r2SCAN+rVV10 run on Ga2Sn2O3 (Cmm2) finished: net moment per formula unit = 0.00 μB
HSE06+D3 run on SrP (P-62m) finished: magnetic moment = 0.00 μB per formula unit
BEEF-vdW run on MnFe2Ni (R-3m) (remark: another spin order may be lower) finished: total spin moment per formula unit = 9.02 μB
r²SCAN run on LuCdZn2As3 (P-3m1) finished: net moment per formula unit = 0.00 μB